DFT results

LiH2PO2 (C2/m), electrons by HSE06+SOC → Seebeck coefficient at 900 K (doping 1e+18 per cm³) -724 μV/K, Seebeck coefficient at 900 K (doping 1e+19 per cm³) -526 μV/K, Seebeck coefficient at 900 K (doping 1e+20 per cm³) -331 μV/K, Seebeck coefficient at 900 K (doping 1e+21 per cm³) -152 μV/K
Ruddlesden-Popper Ba2O4Zr, holes by HSE06+SOC → Seebeck coefficient at 900 K (doping 1e+18 per cm³) 834 μV/K, Seebeck coefficient at 900 K (doping 1e+19 per cm³) 636 μV/K, Seebeck coefficient at 900 K (doping 1e+20 per cm³) 438 μV/K, Seebeck coefficient at 900 K (doping 1e+21 per cm³) 242 μV/K
SrCd2Sb2 (P-3m1), electrons by HSE06+SOC → Seebeck coefficient at 900 K (doping 1e+18 per cm³) -189 μV/K, Seebeck coefficient at 900 K (doping 1e+19 per cm³) -282 μV/K, Seebeck coefficient at 900 K (doping 1e+20 per cm³) -136 μV/K
Ba2Cu5S6Y (C2/m), free carriers (electrons) by r²SCAN+SOC (remark: The undoped crystal's own electrons and holes change the coefficient by 10 μV/K or more up to 10¹⁸ per cm³ at 900 K, and the second set's often at heavier doping and lower temperature too. Those values hang on the gap, and on giving electrons and holes the same relaxation time. r2SCAN usually makes a gap too narrow. HSE06 gives these bands a gap of 1.83 eV) → Seebeck coefficient at 900 K (doping 1e+18 per cm³) -601 μV/K, Seebeck coefficient at 900 K (doping 1e+19 per cm³) -431 μV/K, Seebeck coefficient at 900 K (doping 1e+20 per cm³) -236 μV/K, Seebeck coefficient at 900 K (doping 1e+21 per cm³) -87 μV/K
BeHg4Se5 (I-4), free carriers (electrons) by r²SCAN+SOC (remark: The undoped crystal's own electrons and holes change the coefficient by 10 μV/K or more up to 10¹⁸ per cm³ at 600 K and up to 10¹⁹ at 900 K, and the second set's often at heavier doping and lower temperature too. Those values hang on the gap, and on giving electrons and holes the same relaxation time. r2SCAN usually makes a gap too narrow. HSE06 gives these bands a gap of 0.50 eV) → Seebeck coefficient at 900 K (doping 1e+18 per cm³) -87 μV/K, Seebeck coefficient at 900 K (doping 1e+19 per cm³) -102 μV/K
Ba2OP2Zn2 (C2/m), free carriers (electrons) by HSE06+SOC → Seebeck coefficient at 900 K (doping 1e+18 per cm³) -522 μV/K, Seebeck coefficient at 900 K (doping 1e+19 per cm³) -326 μV/K, Seebeck coefficient at 900 K (doping 1e+20 per cm³) -148 μV/K
BaO5Y2Zn (Pnma), holes by r²SCAN+SOC → Seebeck coefficient at 900 K (doping 1e+18 per cm³) 714 μV/K, Seebeck coefficient at 900 K (doping 1e+19 per cm³) 516 μV/K, Seebeck coefficient at 900 K (doping 1e+20 per cm³) 319 μV/K, Seebeck coefficient at 900 K (doping 1e+21 per cm³) 130 μV/K
Ba3Bi2S4Te2 (R-3m), free carriers (electrons) by r²SCAN+SOC (remark: The undoped crystal's own electrons and holes change the coefficient by 10 μV/K or more up to 10¹⁸ per cm³ at 600 K and up to 10¹⁹ at 900 K, and the second set's often at heavier doping and lower temperature too. Those values hang on the gap, and on giving electrons and holes the same relaxation time. r2SCAN usually makes a gap too narrow. HSE06 gives these bands a gap of 0.33 eV) → Seebeck coefficient at 900 K (doping 1e+18 per cm³) -134 μV/K, Seebeck coefficient at 900 K (doping 1e+19 per cm³) -166 μV/K, Seebeck coefficient at 900 K (doping 1e+20 per cm³) -101 μV/K
CdCu2S2Se2Si (Fmm2), free carriers (electrons) by HSE06+SOC → Seebeck coefficient at 900 K (doping 1e+18 per cm³) -433 μV/K, Seebeck coefficient at 900 K (doping 1e+19 per cm³) -242 μV/K, Seebeck coefficient at 900 K (doping 1e+20 per cm³) -100 μV/K
orthorhombic N4Zr3, holes by r²SCAN+SOC → Seebeck coefficient at 900 K (doping 1e+18 per cm³) 654 μV/K, Seebeck coefficient at 900 K (doping 1e+19 per cm³) 459 μV/K, Seebeck coefficient at 900 K (doping 1e+20 per cm³) 268 μV/K, Seebeck coefficient at 900 K (doping 1e+21 per cm³) 117 μV/K
In2SeTe2 (I4_1md), free carriers (electrons) by HSE06+SOC → Seebeck coefficient at 900 K (doping 1e+18 per cm³) -656 μV/K, Seebeck coefficient at 900 K (doping 1e+19 per cm³) -459 μV/K, Seebeck coefficient at 900 K (doping 1e+20 per cm³) -270 μV/K, Seebeck coefficient at 900 K (doping 1e+21 per cm³) -107 μV/K
Cu2LaO2S2Y (P4mm), free carriers (electrons) by HSE06+SOC → Seebeck coefficient at 900 K (doping 1e+18 per cm³) -544 μV/K, Seebeck coefficient at 900 K (doping 1e+19 per cm³) -348 μV/K
CaPbZn (P6_3mc), free carriers (electrons) by r²SCAN+SOC (remark: The undoped crystal's own electrons and holes change the coefficient by 10 μV/K or more up to 10²¹ per cm³ at 300 K, up to 10²¹ at 600 K and up to 10²¹ at 900 K, and the second set's often at heavier doping and lower temperature too. Those values hang on the overlap, and on giving electrons and holes the same relaxation time. r2SCAN can close a real gap. HSE06 gives these bands no gap) → Seebeck coefficient at 900 K (doping 1e+18 per cm³) -66 μV/K, Seebeck coefficient at 900 K (doping 1e+19 per cm³) -67 μV/K, Seebeck coefficient at 900 K (doping 1e+20 per cm³) -70 μV/K, Seebeck coefficient at 900 K (doping 1e+21 per cm³) -71 μV/K
B3O6Sc (C2), holes by HSE06+SOC → Seebeck coefficient at 900 K (doping 1e+18 per cm³) 739 μV/K, Seebeck coefficient at 900 K (doping 1e+19 per cm³) 540 μV/K, Seebeck coefficient at 900 K (doping 1e+20 per cm³) 343 μV/K, Seebeck coefficient at 900 K (doping 1e+21 per cm³) 153 μV/K
SrAg2SnSe2S2 (C2), holes by HSE06+SOC → Seebeck coefficient at 900 K (doping 1e+18 per cm³) 496 μV/K, Seebeck coefficient at 900 K (doping 1e+19 per cm³) 330 μV/K, Seebeck coefficient at 900 K (doping 1e+20 per cm³) 152 μV/K
antiperovskite InNNi3, holes by r²SCAN+SOC (remark: The undoped crystal's own electrons and holes change the coefficient by 10 μV/K or more up to 10²¹ per cm³ at 300 K, up to 10²¹ at 600 K and up to 10²¹ at 900 K, and the second set's often at heavier doping and lower temperature too. Those values hang on the overlap, and on giving electrons and holes the same relaxation time. r2SCAN can close a real gap. HSE06 gives these bands no gap) → Seebeck coefficient at 900 K (doping 1e+18 per cm³) 12 μV/K, Seebeck coefficient at 900 K (doping 1e+19 per cm³) 12 μV/K, Seebeck coefficient at 900 K (doping 1e+20 per cm³) 12 μV/K, Seebeck coefficient at 900 K (doping 1e+21 per cm³) 14 μV/K
As4GeSe7 (P-3m1), holes by r²SCAN+SOC (remark: The undoped crystal's own electrons and holes change the coefficient by 10 μV/K or more up to 10¹⁹ per cm³ at 600 K and up to 10²⁰ at 900 K, and the second set's often at heavier doping and lower temperature too. Those values, of which some even have their sign reversed, hang on the gap, and on giving electrons and holes the same relaxation time. r2SCAN usually makes a gap too narrow. HSE06 gives these bands a gap of 0.66 eV) → Seebeck coefficient at 900 K (doping 1e+18 per cm³) -29 μV/K, Seebeck coefficient at 900 K (doping 1e+19 per cm³) 161 μV/K, Seebeck coefficient at 900 K (doping 1e+20 per cm³) 310 μV/K, Seebeck coefficient at 900 K (doping 1e+21 per cm³) 133 μV/K
As2BaSrZn (Cmc2_1), holes by r²SCAN+SOC (remark: The undoped crystal's own electrons and holes change the coefficient by 10 μV/K or more up to 10¹⁸ per cm³ at 900 K, and the second set's often at heavier doping and lower temperature too. Those values hang on the gap, and on giving electrons and holes the same relaxation time. r2SCAN usually makes a gap too narrow. HSE06 gives these bands a gap of 1.08 eV) → Seebeck coefficient at 900 K (doping 1e+18 per cm³) 424 μV/K, Seebeck coefficient at 900 K (doping 1e+19 per cm³) 414 μV/K, Seebeck coefficient at 900 K (doping 1e+20 per cm³) 235 μV/K, Seebeck coefficient at 900 K (doping 1e+21 per cm³) 97 μV/K
CuKO2 (Cmcm), free carriers (electrons) by r²SCAN+SOC (remark: The undoped crystal's own electrons and holes change the coefficient by 10 μV/K or more up to 10¹⁸ per cm³ at 900 K, and the second set's often at heavier doping and lower temperature too. Those values hang on the gap, and on giving electrons and holes the same relaxation time. r2SCAN usually makes a gap too narrow. HSE06 gives these bands a gap of 2.97 eV) → Seebeck coefficient at 900 K (doping 1e+18 per cm³) -645 μV/K, Seebeck coefficient at 900 K (doping 1e+19 per cm³) -622 μV/K, Seebeck coefficient at 900 K (doping 1e+20 per cm³) -427 μV/K, Seebeck coefficient at 900 K (doping 1e+21 per cm³) -234 μV/K
Ag(C4H4N2)(NO2) (C2/c), holes by HSE06+SOC → Seebeck coefficient at 900 K (doping 1e+18 per cm³) 768 μV/K, Seebeck coefficient at 900 K (doping 1e+19 per cm³) 570 μV/K, Seebeck coefficient at 900 K (doping 1e+20 per cm³) 372 μV/K, Seebeck coefficient at 900 K (doping 1e+21 per cm³) 178 μV/K
costibite (CoSSb), holes by HSE06+SOC → Seebeck coefficient at 900 K (doping 1e+18 per cm³) 178 μV/K, Seebeck coefficient at 900 K (doping 1e+19 per cm³) 352 μV/K, Seebeck coefficient at 900 K (doping 1e+20 per cm³) 227 μV/K, Seebeck coefficient at 900 K (doping 1e+21 per cm³) 75 μV/K
Hf2Mg3N6Ti (C2/m), holes by r²SCAN+SOC (remark: The undoped crystal's own electrons and holes change the coefficient by 10 μV/K or more up to 10¹⁸ per cm³ at 900 K, and the second set's often at heavier doping and lower temperature too. Those values hang on the gap, and on giving electrons and holes the same relaxation time. r2SCAN usually makes a gap too narrow. HSE06 gives these bands a gap of 1.73 eV) → Seebeck coefficient at 900 K (doping 1e+18 per cm³) 635 μV/K, Seebeck coefficient at 900 K (doping 1e+19 per cm³) 532 μV/K, Seebeck coefficient at 900 K (doping 1e+20 per cm³) 339 μV/K, Seebeck coefficient at 900 K (doping 1e+21 per cm³) 166 μV/K
ordered GeTe0.5S0.5 (P2_1/m), free carriers (electrons) by HSE06+SOC → Seebeck coefficient at 900 K (doping 1e+18 per cm³) -356 μV/K, Seebeck coefficient at 900 K (doping 1e+19 per cm³) -463 μV/K, Seebeck coefficient at 900 K (doping 1e+20 per cm³) -285 μV/K, Seebeck coefficient at 900 K (doping 1e+21 per cm³) -146 μV/K
GaLiO2 (Pna2_1), holes by r²SCAN+SOC → Seebeck coefficient at 900 K (doping 1e+18 per cm³) 816 μV/K, Seebeck coefficient at 900 K (doping 1e+19 per cm³) 618 μV/K, Seebeck coefficient at 900 K (doping 1e+20 per cm³) 420 μV/K, Seebeck coefficient at 900 K (doping 1e+21 per cm³) 232 μV/K
C2PdRb2 (P-3m1), free carriers (electrons) by HSE06+SOC → Seebeck coefficient at 900 K (doping 1e+18 per cm³) -657 μV/K, Seebeck coefficient at 900 K (doping 1e+19 per cm³) -459 μV/K, Seebeck coefficient at 900 K (doping 1e+20 per cm³) -265 μV/K, Seebeck coefficient at 900 K (doping 1e+21 per cm³) -96 μV/K
Ba3Ca2SrTe6 (C2/m), free carriers (electrons) by r²SCAN+SOC → Seebeck coefficient at 900 K (doping 1e+18 per cm³) -630 μV/K, Seebeck coefficient at 900 K (doping 1e+19 per cm³) -432 μV/K, Seebeck coefficient at 900 K (doping 1e+20 per cm³) -239 μV/K, Seebeck coefficient at 900 K (doping 1e+21 per cm³) -82 μV/K
hexagonal BiNa3 (P6_3/mmc), holes by r²SCAN+SOC (remark: The undoped crystal's own electrons and holes change the coefficient by 10 μV/K or more up to 10¹⁹ per cm³ at 300 K, up to 10²⁰ at 600 K and up to 10²⁰ at 900 K, and the second set's often at heavier doping and lower temperature too. Those values, of which some even have their sign reversed, hang on the gap, and on giving electrons and holes the same relaxation time. r2SCAN can close a real gap) → Seebeck coefficient at 900 K (doping 1e+18 per cm³) -54 μV/K, Seebeck coefficient at 900 K (doping 1e+19 per cm³) -21 μV/K, Seebeck coefficient at 900 K (doping 1e+20 per cm³) 174 μV/K, Seebeck coefficient at 900 K (doping 1e+21 per cm³) 114 μV/K
Cu2GeS4Sr (P3_221), free carriers (electrons) by HSE06+SOC → Seebeck coefficient at 900 K (doping 1e+18 per cm³) -653 μV/K, Seebeck coefficient at 900 K (doping 1e+19 per cm³) -455 μV/K, Seebeck coefficient at 900 K (doping 1e+20 per cm³) -261 μV/K, Seebeck coefficient at 900 K (doping 1e+21 per cm³) -91 μV/K
Ag2GeHgO4 (Fmm2), free carriers (electrons) by r²SCAN+SOC (remark: The undoped crystal's own electrons and holes change the coefficient by 10 μV/K or more up to 10¹⁹ per cm³ at 300 K, up to 10²⁰ at 600 K and up to 10²⁰ at 900 K, and the second set's often at heavier doping and lower temperature too. Those values hang on the overlap, and on giving electrons and holes the same relaxation time. r2SCAN can close a real gap. HSE06 gives these bands a gap of 0.81 eV) → Seebeck coefficient at 900 K (doping 1e+18 per cm³) -64 μV/K, Seebeck coefficient at 900 K (doping 1e+19 per cm³) -64 μV/K, Seebeck coefficient at 900 K (doping 1e+20 per cm³) -67 μV/K
MoN2 (P6_3/mmc), free carriers (electrons) by HSE06+SOC → Seebeck coefficient at 900 K (doping 1e+18 per cm³) -770 μV/K, Seebeck coefficient at 900 K (doping 1e+19 per cm³) -573 μV/K, Seebeck coefficient at 900 K (doping 1e+20 per cm³) -375 μV/K, Seebeck coefficient at 900 K (doping 1e+21 per cm³) -185 μV/K
VRuAs (F-43m), electrons by HSE06+SOC → Seebeck coefficient at 900 K (doping 1e+18 per cm³) -485 μV/K, Seebeck coefficient at 900 K (doping 1e+19 per cm³) -583 μV/K, Seebeck coefficient at 900 K (doping 1e+20 per cm³) -392 μV/K, Seebeck coefficient at 900 K (doping 1e+21 per cm³) -209 μV/K
ordered ZnSe0.25S0.75 (P-43m), free carriers (electrons) by HSE06+SOC → Seebeck coefficient at 900 K (doping 1e+18 per cm³) -428 μV/K, Seebeck coefficient at 900 K (doping 1e+19 per cm³) -236 μV/K, Seebeck coefficient at 900 K (doping 1e+20 per cm³) -86 μV/K